- La2BaO4 (Fd-3m), missing Ba atom (v_Ba): r2SCAN with HSE06 band edges free-to-bound emission linewidth at room temperature (electron capture in charge state -1) 0.64 eV
- Dy2O3 (Ia-3), interstitial Ru: HSE06 (remark: further charges may be stable) emission FWHM at room temperature for hole capture in charge state +1 0.76 eV
- VMgAgO4 (Pnma), Mo atom occupying a vanadium lattice site (Mo_V): r2SCAN with HSE06 band edges (remark: further charges may be stable) emission FWHM at room temperature for hole capture in charge state 0 0.61 eV
- Mg2Si2AsP3 (C2), O atom occupying a P lattice site (O_P), at (0, 0.72, 0.5) on the 2b Wyckoff position: r2SCAN with HSE06 band edges emission FWHM at room temperature for hole capture in charge state 0 0.38 eV